{"compound": "NiZr2S4", "space_group": "Cm", "method": "DFT-r2SCAN", "mean electron effective mass [electron masses]": 0.85}
{"compound": "C8H18N2O4", "space_group": "C2/m", "system": "at 4 GPa", "method": "optB86b-vdW", "remark": "doubtful", "mean electron effective mass [electron masses]": 1.88}
{"compound": "Ba2Mg2Sb2O", "space_group": "#194", "method": "DFT-r2SCAN", "mean electron effective mass [electron masses]": 0.31}
{"compound": "Ti5Pt4NiGe5", "space_group": "#160", "system": "at 6 gigapascals", "method": "DFT-PBEsol", "mean electron effective mass [electron masses]": 2.24}
{"compound": "RbPbRhF6", "space_group": "#216", "method": "GLLB-SC", "remark": "doubtful: the differences between the cells may be largely numerical noise or rounding", "mean electron effective mass [electron masses]": 2.00}
{"compound": "ordered In0.8Ga0.2N", "space_group": "#166", "method": "DFT-PBEsol", "remark": "doubtful: the gap is so narrow that the bands may be inverted", "mean electron effective mass [electron masses]": 0.08}
{"compound": "Ca(AsF6)(BF4)", "space_group": "#62", "method": "DFT-r2SCAN", "mean electron effective mass [electron masses]": 1.30}
{"compound": "CuGaClBr3", "space_group": "P1", "method": "PBEsol+D3", "mean electron effective mass [electron masses]": 0.41}